Calculated properties

| crystal | space group | functional | remark | enthalpy of mixing ΔH_mix from the C2/m end members TiSn2S2Se4 and TiZr2S2Se4 [meV atom⁻¹] |
|---|---|---|---|---|
| TiZrSnS2Se4 | Cm, monoclinic | DFT (r2SCAN) | doubtful: it includes the strain energy of another functional's geometry | 10.15 |